DFT results

monoclinic NaLi4F5 (space group C2/m, no. 12); r2SCAN, harmonic; ratio of the lowest phonon gap's upper edge to its lower (1 if there is no gap) by r2SCAN: 1; zero-point energy by r2SCAN: 56.4 meV per atom; vibrational entropy at 298 K by r2SCAN: 198 J/(mol K); harmonic heat capacity per volume at 298 K by r2SCAN: 3.87 MJ/(m³·K)
monoclinic Sb2As3Se9 (space group P2_1/c, no. 14); r2SCAN+rVV10, harmonic; ratio of the lowest phonon gap's upper edge to its lower (1 if there is no gap) by r2SCAN: 1.18; zero-point energy by r2SCAN: 25.2 meV per atom; vibrational entropy at 298 K by r2SCAN: 588 J/(mol K)
orthorhombic La2Ni2Si (space group Immm, no. 71); r2SCAN+rVV10, harmonic; ratio of the lowest phonon gap's upper edge to its lower (1 if there is no gap) by r2SCAN: 1.04; zero-point energy by r2SCAN: 24.8 meV per atom; vibrational entropy at 298 K by r2SCAN: 201.0 J/(mol K)
monoclinic BiScO4 (space group P2/c, no. 13); r2SCAN+rVV10, harmonic; ratio of the lowest phonon gap's upper edge to its lower (1 if there is no gap) by r2SCAN: 1; zero-point energy by r2SCAN: 65.3 meV per atom; vibrational entropy at 298 K by r2SCAN: 114.6 J/(mol K)